{"compound": "Ru4SeS7", "space_group": "Pm", "method": "r2SCAN meta-GGA", "conventional cell volume (12 atoms) [Å³]": 189.1}
{"compound": "cubic PbPd7", "space_group": "Fm-3m", "method": "CHGNet 0.3.0 (machine-learned potential)", "volume of the conventional unit cell (32 atoms) [Å³]": 522.3}